{"formula": "Ga6AsP5", "sg": "R3", "xc": "DFT-PBEsol", "unit cell volume (hexagonal axes, Z = 3) [Å³]": 736.8, "volume per atom [Å³]": 20.47}
{"formula": "Tl2BrCl", "sg": "I41md", "xc": "r²SCAN+rVV10", "unit cell volume [Å³]": 501.9, "number of atoms in the cell": 16}
{"formula": "α-NaFeO2-type SrHfN2", "xc": "PET-OMat-S (machine-learned potential)", "cell volume (hexagonal axes) [Å³]": 173.2, "number of atoms in the cell": 12}
{"formula": "LiMn3CrTe5", "sg": "C2/m", "xc": "DFT-r2SCAN", "volume of the unit cell [Å³]": 962.8, "number of atoms in the cell": 40}
{"formula": "KB2PO6", "sg": "P21", "xc": "DFT-r2SCAN", "unit-cell volume (20 atoms) [Å³]": 213.6}
{"formula": "Cd5HgSe4Te2", "sg": "P3m1", "xc": "Stillinger-Weber (force field)", "cell volume V (12 atoms) [Å³]": 356.8}
{"formula": "ZrTi3O2S2", "sg": "P3m1", "xc": "SevenNet-0 (machine-learned potential)", "remark": "doubtful: it relaxed to a cell whose proportions differ from the given one's by over 8%", "volume of the unit cell (8 atoms) [Å³]": 104.3, "volume per atom [Å³]": 13.04}
{"formula": "L21 NbRu2Al", "xc": "PET-OMat-S (machine-learned potential)", "unit cell volume [Å³]": 238.0, "number of formula units Z": 4}
{"formula": "AuMn2TiO4", "sg": "Pmmm", "xc": "DFT (LDA)", "volume of the unit cell (8 atoms) [Å³]": 89.21}
{"formula": "Zr2Au4Cd3", "sg": "C2/m", "xc": "DFT-r2SCAN", "cell volume V [Å³]": 348.7, "number of atoms in the cell": 18}
{"formula": "Ta2Co3Au2", "sg": "R-3m", "xc": "DFT-r2SCAN", "unit cell volume (hexagonal axes, Z = 3) [Å³]": 310.3}
{"formula": "BaMgC4", "sg": "Cmmm", "xc": "DFT-r2SCAN", "volume of the conventional unit cell (12 atoms) [Å³]": 235.9}
{"formula": "MnCo3", "sg": "Pm-3m", "xc": "DFT-r2SCAN", "volume of the conventional unit cell (4 atoms) [Å³]": 46.84, "volume per atom [Å³]": 11.71}
{"formula": "BGa3Al3Sb7", "sg": "R3m", "xc": "DFT-PBEsol", "conventional cell volume (hexagonal axes, Z = 3) [Å³]": 1150}
{"formula": "LiAlSnS4", "sg": "I-4", "xc": "rev-vdW-DF2", "unit cell volume (Z = 2) [Å³]": 318.6, "volume per atom [Å³]": 22.76}
{"formula": "BaCaIrAgN", "sg": "Imma", "xc": "DFT-r2SCAN", "unit cell volume (20 atoms) [Å³]": 447.9, "volume per atom [Å³]": 22.39}
{"formula": "RbBiSiS4", "sg": "P21/c", "xc": "r²SCAN+rVV10", "volume of the unit cell (Z = 4) [Å³]": 733.6, "volume per atom [Å³]": 26.20}
{"formula": "Ru2CuAl4", "sg": "I4/mmm", "xc": "DFT-HSE06", "unit-cell volume (14 atoms) [Å³]": 199.1}
{"formula": "AuGaBi2", "sg": "P4/mmm", "xc": "DFT-PBE", "volume of the conventional unit cell (Z = 1) [Å³]": 100.2, "volume per atom [Å³]": 25.04}
{"formula": "KMnH3", "sg": "P63/mmc", "xc": "r²SCAN+rVV10", "volume of the conventional unit cell [Å³]": 259.2, "number of formula units Z": 4}
{"formula": "Li2Pb2Se3", "sg": "C2/m", "xc": "DFT-r2SCAN", "unit cell volume (14 atoms) [Å³]": 362.8}
{"formula": "Ta3Zr2NbN3", "sg": "Cm", "xc": "DFT-PBEsol", "unit cell volume (18 atoms) [Å³]": 248.7}
{"formula": "ScZrIr6", "sg": "P4/mmm", "xc": "DFT-r2SCAN", "volume of the unit cell [Å³]": 122.1, "number of formula units Z": 1, "volume per atom [Å³]": 15.26}
{"formula": "CaHgAsCl", "sg": "R-3m", "xc": "rVV10", "volume of the conventional unit cell (hexagonal axes) [Å³]": 615.0, "number of formula units Z": 6}
{"formula": "Ti2IrSi2", "sg": "P4/mbm", "xc": "DFT-HSE06", "volume of the conventional unit cell (Z = 2) [Å³]": 144.2, "volume per atom [Å³]": 14.42}
{"formula": "Sn3Si5Ge4", "sg": "P31m", "xc": "MACE-MPA-0 (machine-learned potential)", "volume of the unit cell (Z = 1) [Å³]": 298.8}
{"formula": "calcite (calcium carbonate)", "xc": "SevenNet-0 (machine-learned potential)", "unit cell volume (hexagonal axes, 30 atoms) [Å³]": 380.7}
{"formula": "trigonal tellurium", "sg": "P3121", "xc": "DFT (LDA)", "unit-cell volume [Å³]": 96.42, "number of atoms in the cell": 3}
{"formula": "NiAlSb", "sg": "F-43m", "xc": "SG4", "unit-cell volume [Å³]": 204.8, "number of formula units Z": 4, "volume per atom [Å³]": 17.07}
{"formula": "Ag8SeF6", "sg": "R-3", "xc": "DFT-PBEsol", "unit-cell volume (hexagonal axes) [Å³]": 679.4, "number of formula units Z": 3}
{"formula": "Ca2C3", "sg": "Pnnm", "xc": "vdW-DF3-opt1", "volume of the unit cell [Å³]": 165.8, "number of formula units Z": 2}
{"formula": "Ta4V5", "sg": "I4/mmm", "xc": "DFT-PBEsol", "conventional cell volume (18 atoms) [Å³]": 272.1}